Computed values

| formula | symmetry | method | result |
|---|---|---|---|
| PbPtTiO6 | P-31c | r²SCAN | m*_DOS (electrons) 0.93 m_e; N_c at 300 K 2.2e+19 cm^-3; CB1–CB2 separation 0.67 eV; effective mass (holes) 2.8 m_e; density of states effective mass of holes 8.4 m_e; hole effective density of states (Nv) at 300 K 6.1e+20 cm^-3 |
| FeSnF6 | P-1 | r2SCAN+U | m*_DOS (electrons) 0.61 m_e; N_c at 300 K 1.2e+19 cm^-3; splitting between the lowest CB and the next like-spin CB 1.27 eV; density of states effective mass of holes 26 m_e; hole effective density of states (Nv) at 300 K 3.3e+21 cm^-3; E(VB) − E(VB−1) in the spin channel of the valence-band maximum 0.00 eV |